Calculated properties

## Ba2In [I4/mcm]
r²SCAN results
volume of the unit cell (Z = 4): 586.9 Å³